- hexagonal RbCdAs in #194: r2SCAN+rVV10 energy above hull 29 meV/atom, cohesive energy 2.25 eV/atom, density 4.80 g/cm³
- tetragonal Ca5Au2Ge in #140: DFT-r2SCAN states at the Fermi level per eV per atom of its element (Ca 3d) 0.28, states at the Fermi level per eV per atom of its element (Au 5d) 0.029, states at the Fermi level per eV per atom of its element (Ge 4s) 0.011, states at the Fermi level per eV per atom of its element (Ge 4p) 0.43
- rhombohedral SrRuCdH6 in #160: DFT-HSE06 calculated band gap 3.67 eV
- monoclinic BiSb3Se6 in #11: r2SCAN+rVV10 bulk modulus 30 GPa